DFT results

[DFT-LDA] orthorhombic InGaPSb (No. 25): unit cell volume = 104.9 Å³, number of formula units Z = 1, volume per atom = 26.23 Å³